Computed values

PBEsol+U predicts that SnPdY [P-62m, No. 189] (lattice parameters set to LaPdSn values) has a N(E) within ~0.2 eV of EF of 0.430 states/eV per atom.

r²SCAN predicts that Cu6CaAs2 [P4/mmm, No. 123] (+3.38% shear deformation between [110] and [001]) has a N(E) within ~0.2 eV of EF of 0.296 states/eV per atom.

HSE gives Ta2ZrN [P4/nmm, No. 129] a N(E) within ~0.2 eV of EF of 0.439 states/eV per atom.

GGA-PBEsol predicts that LuYAl6 [P4/mmm] has a N(E) within ~0.2 eV of EF of 0.334 states/eV per atom.

r²SCAN gives Cu4PdSb [F-43m, No. 216] (at 12 GPa) a N(E) within ~0.2 eV of EF of 0.362 states/eV per atom.

GGA-PBEsol predicts that CdIn2Te2 [P2_1/m, No. 11] has a N(E) within ~0.2 eV of EF of 0.333 states/eV per atom.

HSE gives the (001) surface of NiAuSn2 [Pmmn] (9.0 Å film) a N(E) within ~0.2 eV of EF of 0.477 states/eV per atom.

r²SCAN gives Nb8Mn [I4/mmm] a N(E) within ~0.2 eV of EF of 1.144 states/eV per atom.

mBEEF gives AlZn2Au4 [I4/mmm, No. 139] a N(E) within ~0.2 eV of EF of 0.284 states/eV per atom.

HISS gives Sn2Cu3Pd4 [C2/m, No. 12] ((100) in-plane biaxial strain of +1%) a N(E) within ~0.2 eV of EF of 0.207 states/eV per atom, an E_strain of 2.203 meV/atom and an average in-plane stress (tensile positive) of 2.322 GPa.

optB88-vdW gives AlTa2V3 [P4/mmm, No. 123] a N(E) within ~0.2 eV of EF of 0.985 states/eV per atom.

HSE gives the (11-20) surface of Hf2ZrTiN4 [R-3m] (4.7 Å film) a N(E) within ~0.2 eV of EF of 0.518 states/eV per atom.

r²SCAN gives the (110) surface of Ti3Nb2Ru5 [P4/mmm] (8.7 Å film) a N(E) within ~0.2 eV of EF of 0.631 states/eV per atom.

HSE gives a film, in (100) orientation, of Nb2ZrC2 (~10 Å thick, indexed on the ordered crystal's axes, outermost C replaced by B) a N(E) within ~0.2 eV of EF of 0.347 states/eV per atom.

HSE predicts that the Cu2MoTi3(1 1 0) surface [P4/mmm, No. 123] (film thickness 8.9 Å) (remark: doubtful: the k-mesh, or the interpolation on it, may be too coarse) has a N(E) within ~0.2 eV of EF of 0.718 states/eV per atom.

r²SCAN predicts that NbTi5C2 [Pm, No. 6] has a N(E) within ~0.2 eV of EF of 0.689 states/eV per atom.